Calculated properties

| Formula | Symmetry | Method | Remark | Energy above the convex hull [meV/atom] | DOS at the Fermi level [per eV per atom] | Unenhanced Sommerfeld coefficient γ [mJ/(mol K²)] | Calculated density [g/cm³] | Formation enthalpy with spin-orbit coupling [eV per atom] |
|---|---|---|---|---|---|---|---|---|
| Au2DySi2 | I4/mmm | r2SCAN | 4f levels left out | 7 | 0.23 | 2.70 | 11.13 | -0.596 |